First-principles data

- Ba6Ge25 clathrate: r2SCANh (remark: perhaps far from converged in the k-mesh) Θ_D 244 K [measured: Debye temperature = 250 K (type-IX clathrate, calorimetric, heat capacity)]
- YBCO (Ba2YCu3O7): r2SCANh Θ_D 452 K [measured: Debye temperature = 440 K (specific heat)]